Calculated properties

compound; space group; method; cell volume V [Å³]; number of formula units Z; volume per atom [Å³]
Au₁₁CuCa; C2/m; r2SCAN; 483.1; 2; 18.58